1. AgInS2 (Pna21): derived from AMSET without the carriers' screening of phonons (r2SCAN's bands fitted to HSE06's, with spin-orbit coupling), and from the phonons' Boltzmann equation (r2SCAN) peak p-type ZT at 600 K with the lattice thermal conductivity scaled from 300 K 0.758
2. HgCd3Te4 (P-43m): derived from AMSET without the carriers' screening of phonons (r2SCAN's bands fitted to HSE06's, with spin-orbit coupling), and from the phonons' Boltzmann equation (r2SCAN+rVV10) peak p-type ZT at 600 K with the lattice thermal conductivity scaled from 300 K 0.721